DFT results

Formula & Symmetry & Functional & Result \\
\hline
K2PaPuO6 & P4/mmm & r2SCAN+U & volume of the conventional unit cell (Z = 1) 160.3 Å³; volume per atom 16.03 Å³ \\
TlCdAsBr6 & P312 & SevenNet-l3i5 (machine-learned potential) & volume of the conventional unit cell (Z = 1) 325.6 Å³ \\
YbScAlSi2 & P42/mnm & r²SCAN & volume of the conventional unit cell (Z = 4) 371.4 Å³ \\
SrY15Au16 & Fm-3m & r²SCAN & volume of the conventional unit cell 2980 Å³; number of formula units Z 4; volume per atom 23.28 Å³ \\